## monoclinic Pd₃F₁₀ in No. 12
DFT (r2SCAN) results
net magnetic moment: 2.00 μB per formula unit

## VF4 in C2/c
r2SCAN+U+rVV10 results
magnetic moment: 0.00 μB per formula unit

## C15 CaPt₂ in No. 227
DFT-PBEsol results
total magnetic moment: 0.00 μB per formula unit

## Ti6Sn2N in P-3m1
DFT (r2SCAN) results
remark: the magnetic order is undecided
magnetic moment: 0.00 μB/formula unit